{"formula": "Sc4Zn3Si", "sg": "R-3m", "xc": "DFT (r2SCAN)", "mean Sc Bader volume [Å³]": 12.1, "mean Zn Bader volume [Å³]": 22.7, "mean Si Bader volume [Å³]": 28.4}
{"formula": "Co8Si", "sg": "I4/mmm", "xc": "DFT (r2SCAN)", "mean Co Bader volume [Å³]": 10.7, "mean Si Bader volume [Å³]": 12.2}
{"formula": "yttrium iodide (YI3)", "sg": "R-3", "xc": "r2SCAN+rVV10", "mean Y Bader volume [Å³]": 15.8, "mean I Bader volume [Å³]": 50.5}
{"formula": "Pu2HBr3", "sg": "C2/m", "xc": "r2SCAN+U", "mean Pu Bader volume [Å³]": 24.9, "mean H Bader volume [Å³]": 10.7, "mean Br Bader volume [Å³]": 35.9}
{"formula": "Sr2IrAl", "sg": "R3m", "xc": "r2SCAN+rVV10", "mean Sr Bader volume [Å³]": 36.0, "mean Ir Bader volume [Å³]": 45.4, "mean Al Bader volume [Å³]": 13.1}
{"formula": "ordered Y3PTe0.5Se1.5", "sg": "C2/m", "xc": "DFT (r2SCAN)", "mean Y Bader volume [Å³]": 16.0, "mean P Bader volume [Å³]": 31.3, "mean Te Bader volume [Å³]": 37.6, "mean Se Bader volume [Å³]": 32.8}
{"formula": "Rb2LiAlCl6", "sg": "Fm-3m", "xc": "r2SCAN+rVV10", "mean Rb Bader volume [Å³]": 25.8, "mean Li Bader volume [Å³]": 3.7, "mean Al Bader volume [Å³]": 4.2, "mean Cl Bader volume [Å³]": 29.1}
{"formula": "Mg3Pd12Te", "sg": "P4/mmm", "xc": "DFT (r2SCAN)", "mean Mg Bader volume [Å³]": 5.4, "mean Pd Bader volume [Å³]": 17.8, "mean Te Bader volume [Å³]": 18.5}
{"formula": "oxygen (O)", "sg": "Fmmm", "xc": "r2SCAN+rVV10", "mean O Bader volume [Å³]": 13.7}
{"formula": "YAuIn2", "sg": "I4/mmm", "xc": "DFT (r2SCAN)", "mean Y Bader volume [Å³]": 16.0, "mean Au Bader volume [Å³]": 25.0, "mean In Bader volume [Å³]": 25.5}
{"formula": "NaTlLaCl5", "sg": "C2/c", "xc": "r2SCAN+rVV10", "mean Na Bader volume [Å³]": 10.1, "mean Tl Bader volume [Å³]": 33.9, "mean La Bader volume [Å³]": 20.8, "mean Cl Bader volume [Å³]": 36.5}
{"formula": "Ta2NbIn", "sg": "P4/mmm", "xc": "DFT (r2SCAN)", "mean Ta Bader volume [Å³]": 18.5, "mean Nb Bader volume [Å³]": 17.2, "mean In Bader volume [Å³]": 19.9}
{"formula": "AuInGa3", "sg": "P21/m", "xc": "DFT (r2SCAN)", "mean Au Bader volume [Å³]": 24.5, "mean In Bader volume [Å³]": 24.2, "mean Ga Bader volume [Å³]": 17.7}
{"formula": "Ta4CoCu", "sg": "P4/mcc", "xc": "DFT (r2SCAN)", "mean Ta Bader volume [Å³]": 16.3, "mean Co Bader volume [Å³]": 14.0, "mean Cu Bader volume [Å³]": 14.7}
{"formula": "CePt2GeSi", "sg": "P4/nmm", "xc": "DFT (r2SCAN)", "mean Ce Bader volume [Å³]": 19.6, "mean Pt Bader volume [Å³]": 22.8, "mean Ge Bader volume [Å³]": 15.1, "mean Si Bader volume [Å³]": 12.0}
{"formula": "CsTl2AcCl6", "sg": "R3", "xc": "r2SCAN+rVV10", "mean Cs Bader volume [Å³]": 39.1, "mean Tl Bader volume [Å³]": 33.8, "mean Ac Bader volume [Å³]": 25.4, "mean Cl Bader volume [Å³]": 36.6}
{"formula": "Mg12Ga6Al", "sg": "R-3", "xc": "DFT (r2SCAN)", "mean Mg Bader volume [Å³]": 8.3, "mean Ga Bader volume [Å³]": 36.2, "mean Al Bader volume [Å³]": 56.2}
{"formula": "ordered Zr0.75Ti0.25", "sg": "Cmcm", "xc": "DFT (r2SCAN)", "mean Zr Bader volume [Å³]": 23.4, "mean Ti Bader volume [Å³]": 17.9}
{"formula": "CrN2Se2", "sg": "C2/m", "xc": "r2SCAN+rVV10", "mean Cr Bader volume [Å³]": 9.9, "mean N Bader volume [Å³]": 17.4, "mean Se Bader volume [Å³]": 28.0}
{"formula": "silver mercury iodide (Ag2HgI4)", "sg": "I-4", "xc": "r2SCAN+rVV10", "mean Ag Bader volume [Å³]": 25.3, "mean Hg Bader volume [Å³]": 28.0, "mean I Bader volume [Å³]": 43.9}
{"formula": "Ca3Mn2O7", "sg": "Cmcm", "xc": "r2SCAN+U", "mean Ca Bader volume [Å³]": 11.4, "mean Mn Bader volume [Å³]": 6.4, "mean O Bader volume [Å³]": 12.3}
{"formula": "Pd3Au", "sg": "Imm2", "xc": "DFT (r2SCAN)", "mean Pd Bader volume [Å³]": 15.2, "mean Au Bader volume [Å³]": 17.0}
{"formula": "KCd2GaO4", "sg": "I-42m", "xc": "DFT (r2SCAN)", "mean K Bader volume [Å³]": 17.0, "mean Cd Bader volume [Å³]": 17.0, "mean Ga Bader volume [Å³]": 8.8, "mean O Bader volume [Å³]": 14.8}
{"formula": "C7H4CdN4O3", "sg": "P21/c", "xc": "r2SCAN+rVV10", "mean Cd Bader volume [Å³]": 16.4, "mean C Bader volume [Å³]": 6.9, "mean O Bader volume [Å³]": 17.0, "mean N Bader volume [Å³]": 13.5, "mean H Bader volume [Å³]": 6.0}